Compound & Symmetry & Functional & Result \\
\hline
Fe$_2$PtCo$_6$ & C2/m & MACE-MPA-0 (machine-learned potential) & volume of the unit cell 213.1 Å³; number of atoms in the cell 18 \\
NaIn$_2$Br$_3$ & Immm & LAK & unit cell volume (12 atoms) 416.0 Å³ \\
Sr & Im-3m & GGA-PBE & cell volume 108.3 Å³; number of atoms in the cell 2; volume per atom 54.14 Å³ \\
Fr$_3$Sb$_2$Cl$_9$ & Pnma & r2SCAN+rVV10 & unit cell volume 1824 Å³; number of formula units Z 4; volume per atom 32.58 Å³ \\
PtCuAl & F$\bar{4}$3m & GGA-PBE & cell volume V (12 atoms) 202.1 Å³; volume per atom 16.84 Å³ \\
SrAu$_5$ & F$\bar{4}$3m & PET-MAD-S 1.6 (machine-learned potential) & cell volume V (24 atoms) 496.0 Å³ \\
La$_5$TeS$_4$ & Immm & r2SCAN+rVV10 & volume of the conventional unit cell 538.8 Å³; number of formula units Z 2 \\
zinc-blende copper monochloride & - & r²SCAN & unit cell volume (Z = 4) 153.8 Å³ \\
Sc$_8$P$_4$Se$_3$S & Fmm2 & PET-OMAD-S (machine-learned potential) & cell volume V 1188 Å³; number of formula units Z 4 \\
GaAl3AsSb3 & P3m1 & r²SCAN & volume of the unit cell 222.4 Å³; number of formula units Z 1 \\
SrHfGeO$_5$ & C2/c & r²SCAN & unit cell volume (Z = 4) 447.4 Å³ \\
CsHo$_2$CuSe$_4$ & Cmcm & GGA-PBE & unit cell volume 878.4 Å³; number of atoms in the cell 32 \\
SnPbSSe & Pm & LDA & unit cell volume (Z = 2) 198.3 Å³; volume per atom 24.78 Å³ \\
CV$_2$ & P$\bar{3}$m1 & PET-OMat-S (machine-learned potential) & cell volume V (3 atoms) 32.71 Å³ \\
In3AlAs4 & P-4m2 & r²SCAN & cell volume V 215.6 Å³; number of atoms in the cell 8; volume per atom 26.95 Å³ \\
Ni$_2$Si (dinickel silicide) & P$\bar{6}$2m & GGA-PBEsol & unit cell volume (9 atoms) 96.02 Å³ \\
Si(NH$_3$)H$_2$I$_2$ & Pmn2$_1$ & PBE+D3 & cell volume 349.4 Å³; number of formula units Z 2 \\
BaScIrO6 & P312 & GGA-PBEsol & conventional cell volume 138.5 Å³; number of formula units Z 1 \\
RhGe$_2$Se$_6$ & P$\bar{3}$1m & r²SCAN & volume of the unit cell 198.0 Å³; number of atoms in the cell 9 \\
HfTiTa2B4 & Pmm2 & r²SCAN & cell volume (8 atoms) 91.68 Å³ \\
KAl$_3$Ti$_2$O$_9$ & P$\bar{3}$ & r²SCAN & unit cell volume (30 atoms) 315.9 Å³ \\
o-MgB$_{12}$C$_2$ & - & r²SCAN & conventional cell volume (60 atoms) 435.0 Å³ \\
In$_2$GaAlP$_4$ & Pm & SCAN+rVV10 & conventional cell volume 181.5 Å³; number of formula units Z 1 \\
Nb$_4$CrSi$_3$ & I4/mcm & r²SCAN & volume of the unit cell (Z = 4) 489.9 Å³ \\